Simulation summary

## orthorhombic AgCuO2 (Pmna, No. 53)
HSEsol+SOC results
remark: doubtful: it includes the strain energy of another functional's geometry
total-energy difference E − E_Pmmm: 36.86 meV atom⁻¹